Calculated properties

[r²SCAN with HSE06 band edges] Zn2SeS (R3m), S on Zn's site, site 3a at 0 0 0 (remark: further charges may be stable): zero phonon line (hole capture at charge -2) = 1.57 eV, relaxation energy (hole capture at charge -2) = 0.64 eV, mean phonon energy (hole capture at charge -2) = 13 meV, lower bound on the Huang Rhys factor (hole capture at charge -2) = 48.1, classical barrier to nonradiative capture (hole capture at charge -2) = 0.34 eV, emission peak if radiative (hole capture at charge -2) = 0.93 eV
[r2SCAN meta-GGA] ErRhSi (Pnma): reflectance (450 nm) = 43 %, reflectance (550 nm) = 47 %, reflectance (633 nm) = 42 %, reflectance (650 nm) = 42 %
[r²SCAN+rVV10] PbI2 on MoSe2: binding energy = 11.78 meV/Å², spacing = 3.664 Å, interface dipole = -0.064 eV
[HSE12] NbNi2 (Fd-3m): volume = 12.6 Å³/atom